Calculated properties

At the the study of adsorption in HSE06+D4 (starting from r2SCAN's structures) level, the (103) surface plane of Al₂Ir₃Ta [P4/mmm] shows an adsorption energy of H by HSE06+D4 of -1.04 eV, an adsorption energy of S by HSE06+D4 of -3.40 eV and an adsorption energy of H less that of S by HSE06+D4 of 2.36 eV. According to the study of adsorption in HSE06+D4 (starting from r2SCAN+rVV10's structures), the (100) surface of ZnIn2S4 [I-4] has an adsorption energy of H by HSE06+D4 of 0.02 eV.